Computed values

Task: estimate the r²SCAN+rVV10 result for melt-quenched amorphous Se-Sb-Te-S (14 at.% Sb, 13 at.% Te and 9 at.% S, balance Se) (remark: a learned potential made the glass; this method failed its lab check; its conductivities tend to be low).
Answer: vibrational thermal conductivity at 100 K in the Allen–Feldman model 0.131 W/m·K, vibrational thermal conductivity at 150 K in the Allen–Feldman model 0.136 W/m·K, vibrational thermal conductivity at 200 K in the Allen–Feldman model 0.138 W/m·K, vibrational thermal conductivity at 250 K in the Allen–Feldman model 0.139 W/m·K, vibrational thermal conductivity at 400 K in the Allen–Feldman model 0.141 W/m·K and vibrational thermal conductivity at 500 K in the Allen–Feldman model 0.141 W/m·K

Q: What does r²SCAN give for SrFe4Al8 in #139?
A: The electron occupation of the 3d subshell per iron atom is 6.9, the DOS-weighted average of E − E_F over occupied Fe 3d states is -2.42 eV, the electron occupation of the 3p subshell per aluminum atom is 2.3 and the DOS-weighted average of E − E_F over occupied Al 3p states is -3.63 eV.

Q: What does r²SCAN give for NbMn6Ge6 in #191?
A: The compression modulus is 149 GPa.

As measured, Al2Si2O7 (high-pressure phase) has a refractive index of 1.757 (at 589 nm, mean index, synthesised above about 100 kbar, possible OH content).
Task: estimate the r²SCAN shifted to the HSE06 gap result for Al2Si2O7 in #12.
Answer: static index of refraction (electronic only) 1.66, optical permittivity ε_opt 2.77, refractive index at a wavelength of 589 nm 1.67, static electronic birefringence 0.037, birefringence at 589 nm 0.038 and Abbe no. 87